AlGaO<sub>3</sub> in Pna2<sub>1</sub>, point defect Si<sub>Al</sub>, Wyckoff site 4a, x = 0.18, y = 0.47, z = 0.2; DD-RSH-CAM (remark: further charges may be stable); transition level above valence band (+1/-1) 6.73 eV; transition level below conduction band (+1/-1) 0.27 eV
TiGeO<sub>4</sub> in Cmmm, point defect F<sub>O</sub>, Wyck. 4h, x/a = 0.2, y/b = 0, z/c = 0.5; r2SCAN with HSE06 band edges (remark: further charges may be stable); transition level above valence band (+1/0) 2.75 eV; transition level below conduction band (+1/0) 0.14 eV
SnPt<sub>2</sub>S<sub>6</sub> in C2/m, point defect S<sub>Sn</sub>; DD-RSH-CAM (remark: further charges may be stable); transition level above valence band (+1/0) 0.41 eV; transition level below conduction band (+1/0) 1.58 eV
BaZnO<sub>2</sub> (barium zincate) in P3<sub>1</sub>21, point defect Al<sub>Zn</sub>; HSE06 (remark: further charges may be stable); transition level above valence band (+1/0) 3.91 eV; transition level below conduction band (+1/0) 0.03 eV
GaZn<sub>2</sub>AgO<sub>4</sub> in I-42m, point defect N<sub>O</sub>; DD-RSH-CAM; transition level above valence band (+1/0) 0.13 eV; transition level below conduction band (+1/0) 2.59 eV; transition level above valence band (0/-1) 2.47 eV; transition level below conduction band (0/-1) 0.25 eV
alpha-Al2O3 in R-3c, Hf on Al's site next to a vacancy of O; PBE0; transition level above valence band (+3/+2) 2.95 eV; transition level above valence band (+2/+1) 3.70 eV; transition level above valence band (+1/0) 5.84 eV; transition level above valence band (0/-1) 6.95 eV; transition level above valence band (-1/-2) 7.67 eV; transition level above valence band (-2/-3) 8.12 eV
rhombohedral lanthanum gallate, point defect F<sub>O</sub>; HSE06; transition level above valence band (+1/-1) 5.24 eV; transition level below conduction band (+1/-1) 0.23 eV
ThOSe (thorium oxyselenide) in P4/nmm, point defect F<sub>O</sub>; r2SCAN with HSE06 band edges (remark: Its formation energy is below zero at every Fermi level, so either the crystal takes up this defect in bulk, or a competing phase that would limit it isn't listed); transition level above valence band (+1/0) 1.60 eV; transition level below conduction band (+1/0) 0.01 eV
amorphous O<sub>0.5714</sub>In<sub>0.1429</sub>Ga<sub>0.1429</sub>Zn<sub>0.1429</sub>, point defect Ag<sub>i</sub>, arithmetic mean over sites; HSE06 (remark: this method failed its lab check; a learned potential made the glass; only 1 of 6 sites gave a value); transition level above valence band (+1/-1) 2.86 eV; transition level below conduction band (+1/-1) -0.36 eV
PdBaTeO<sub>6</sub> in P312, point defect O<sub>i</sub>; HSE06; transition level above valence band (+1/0) 0.95 eV; transition level below conduction band (+1/0) 2.37 eV
bromellite (beryllium oxide), H<sub>i</sub>-H<sub>i</sub> complex; r2SCAN; transition level above valence band (+2/0) 3.10 eV; transition level above valence band (0/-2) 6.12 eV
hexagonal tungsten bronze-type aluminum fluoride, point defect V<sub>F</sub>, at (x, y, z) = (0.22, 0.73, 0.25), Wyckoff 8g; HSE06; transition level above valence band (+1/0) 7.30 eV; transition level below conduction band (+1/0) 2.95 eV; transition level above valence band (0/-1) 7.73 eV; transition level below conduction band (0/-1) 2.52 eV
AuAsO<sub>4</sub> in C2/c, point defect N<sub>O</sub>, Wyck. 8f, x/a = 0.02, y/b = 0.23, z/c = 0.07; HSE06; transition level above valence band (+1/0) 0.77 eV; transition level below conduction band (+1/0) 2.95 eV; transition level above valence band (0/-1) 2.79 eV; transition level below conduction band (0/-1) 0.92 eV
Ba<sub>2</sub>BO<sub>3</sub>Br in P-3m1, point defect Be<sub>B</sub>; HSE06 (remark: further charges may be stable); transition level above valence band (+1/0) 0.49 eV; transition level below conduction band (+1/0) 4.40 eV; transition level above valence band (0/-1) 0.95 eV; transition level below conduction band (0/-1) 3.94 eV
beta-HfMo2O8 in C2/c, Fe on Hf's site; HSE06 (remark: further charges may be stable); transition level above valence band (+2/-1) 0.46 eV; transition level below conduction band (+2/-1) 3.92 eV; transition level above valence band (-1/-2) 3.51 eV; transition level below conduction band (-1/-2) 0.86 eV
Bi<sub>2</sub>O<sub>3</sub> (bismuth oxide) in P2<sub>1</sub>/c, point defect Pb<sub>Bi</sub>, on the 4e position, fractional coordinates 0.21, 0.59, 0.07; HSE06; transition level above valence band (+1/-1) 0.62 eV; transition level below conduction band (+1/-1) 2.72 eV
amorphous TiO2, C on Ti's site, mean over sites; r2SCAN (remark: the same calculation in HSE06 failed its lab check; a learned potential made the glass); transition level above valence band (+1/0) 0.46 eV; transition level above valence band (0/-1) 2.82 eV; transition level above valence band (-1/-2) 3.01 eV
Zn3BeS4 in I-42m, Li on Zn's site, site 2a at 0 0 0; r2SCAN with HSE06 band edges (remark: further charges may be stable); transition level above valence band (0/-1) 0.33 eV; transition level below conduction band (0/-1) 3.67 eV
CdRb<sub>2</sub>CsH<sub>5</sub> in I4/mcm, point defect Cs<sub>i</sub>; r2SCAN with HSE06 band edges; transition level above valence band (+1/0) 3.26 eV; transition level below conduction band (+1/0) 0.53 eV
Sb<sub>2</sub>Se<sub>3</sub> (antimony selenide) in C2/m, point defect Sn<sub>Sb</sub>, Wyckoff 4i, at 0.11 0 0.45 in direct coordinates; r2SCAN+rVV10 with HSE06 band edges; transition level above valence band (+1/-1) 0.12 eV; transition level below conduction band (+1/-1) 0.71 eV
BaGe<sub>2</sub>O<sub>5</sub> (barium digermanate) in Cmce, point defect H<sub>i</sub>; r2SCAN with HSE06 band edges (remark: further charges may be stable); transition level above valence band (+1/-1) 3.88 eV; transition level below conduction band (+1/-1) 0.03 eV
amorphous O<sub>0.6667</sub>Zr<sub>0.3333</sub>, point defect C<sub>O</sub>, arithmetic mean over sites; HSE06 (remark: this method failed its lab check; a learned potential made the glass); transition level above valence band (+2/-2) 3.17 eV; transition level below conduction band (+2/-2) 2.04 eV
delafossite copper scandium oxide in R-3m, point defect V<sub>O</sub>; HSE06; transition level above valence band (+2/+1) 0.64 eV; transition level below conduction band (+2/+1) 2.96 eV; transition level above valence band (+1/0) 1.13 eV; transition level below conduction band (+1/0) 2.47 eV
cubic scandium oxide, point defect Zr<sub>Sc</sub>; HSE06; transition level above valence band (+1/-1) 5.21 eV; transition level below conduction band (+1/-1) 0.48 eV
PbUO<sub>8</sub>Se<sub>2</sub> in Pmc2<sub>1</sub>, vanadium substitutional on uranium; DD-RSH-CAM; transition level above valence band (0/-1) 1.63 eV; transition level below conduction band (0/-1) 3.75 eV
Rh<sub>2</sub>HgSe<sub>4</sub> in Fd-3m, point defect H<sub>i</sub>; r2SCAN with HSE06 band edges; transition level above valence band (+1/0) 0.94 eV; transition level below conduction band (+1/0) 0.01 eV
bismuthinite (Bi2S3) in Pnma, N on S's site, site 4c at 0.21 0.25 0.31; HSE06; transition level above valence band (+3/+2) 0.74 eV; transition level below conduction band (+3/+2) 1.25 eV; transition level above valence band (+2/+1) 0.79 eV; transition level below conduction band (+2/+1) 1.20 eV; transition level above valence band (+1/-1) 0.94 eV; transition level below conduction band (+1/-1) 1.05 eV
Ac<sub>3</sub>Si<sub>2</sub>S<sub>8</sub>I in C2/c, point defect S<sub>I</sub>; r2SCAN+rVV10 with HSE06 band edges; transition level above valence band (+1/-1) 1.43 eV; transition level below conduction band (+1/-1) 2.57 eV
Sr2ZnN2 in I4/mmm, N vacancy; DD-RSH-CAM (remark: further charges may be stable); transition level above valence band (+1/0) 1.97 eV; transition level below conduction band (+1/0) 0.02 eV
CdCuAgSiSe<sub>4</sub> in I-4, point defect Al<sub>Si</sub>; r2SCAN with HSE06 band edges; transition level above valence band (0/-1) 0.12 eV; transition level below conduction band (0/-1) 1.25 eV
zinc-blende InAs in F-43m, Be on In's site; r2SCAN+rVV10 with HSE06 band edges; transition level above valence band (0/-1) 0.02 eV; transition level below conduction band (0/-1) 0.40 eV
SrTiO3 in Imma, O vacancy, site 8g at 0.25 0.51 0.25; DD-RSH-CAM (remark: further charges may be stable; By its imaginary polar vibration the perfect crystal would distort at 0 K, and these numbers are for the undistorted form); transition level above valence band (+2/+1) 4.31 eV; transition level below conduction band (+2/+1) 0.00 eV; transition level above valence band (+1/0) 4.31 eV; transition level below conduction band (+1/0) 0.00 eV